First-principles data

Calculations on K2BiAsSnS6 (space group P3) with DFT-r2SCAN yield a cell volume (11 atoms) of 298.3 Å³.
With PET-OMAD-S (machine-learned potential), we obtain for Ca₄NSbBr₂ (space group I4̄m2) a cell volume (16 atoms) of 411.5 Å³.